orthorhombic PdSeS (Pca2<sub>1</sub>)
functional: r²SCAN+rVV10
net magnetic moment: 0.00 μB/formula unit

orthorhombic ErMnSi (Pnma)
functional: r2SCAN
remark: 4f moments left out
magnetic moment per formula unit: 0.00 μB

cubic CdZn<sub>7</sub>S<sub>8</sub> (F-43m)
functional: r2SCAN
magnetic moment: 0.00 μB/formula unit

Y3Ni2Ge3 (Cmcm)
functional: r2SCAN
magnetic moment: 0.00 μB per formula unit

orthorhombic Na<sub>2</sub>CuVF<sub>7</sub> (Pnma)
functional: r²SCAN+U
net magnetic moment: 1.00 μB/formula unit

rhombohedral Ni<sub>4</sub>ZnGa<sub>3</sub> (R3)
functional: r2SCAN
total spin moment: 0.00 μB/formula unit

rhombohedral CrTiSiN (R3m)
functional: HISS
remark: another spin order may be lower
total magnetic moment per formula unit: 2.07 μB

hexagonal BaIr<sub>2</sub>In<sub>3</sub> (P6/mmm)
functional: r²SCAN+rVV10
magnetic moment: 0.00 μB/formula unit

monoclinic MnPd<sub>5</sub> (C2/m)
functional: BLYP
remark: not the ground state
M<sub>tot</sub>: 4.89 μB per formula unit

tetragonal VOF (P4<sub>1</sub>2<sub>1</sub>2)
functional: r2SCAN
magnetic moment: 2.00 μB per formula unit

monoclinic Zn<sub>3</sub>InFeO<sub>6</sub> (Cm)
functional: r2SCAN
magnetic moment per formula unit: 0.00 μB

tetragonal LiSrBi<sub>2</sub>I (P4/nmm)
functional: r²SCAN+rVV10
net moment m per formula unit: 0.00 μB

rhombohedral Sm<sub>6</sub>WO<sub>12</sub> (R-3)
functional: r2SCAN
remark: 4f moments left out
total spin moment per formula unit: 0.00 μB

tetragonal NaNiTaO<sub>4</sub> (P4<sub>3</sub>22)
functional: PBE+U
remark: another spin order may be lower
net moment m per formula unit: 2.00 μB

triclinic Co<sub>4</sub>Sn<sub>5</sub> (P-1)
functional: r2SCAN
remark: the magnetic order is undecided
total spin moment: 7.15 μB per formula unit

orthorhombic CsLaTe<sub>2</sub> (Cmcm)
functional: r²SCAN+rVV10
magnetic moment: 0.00 μB per formula unit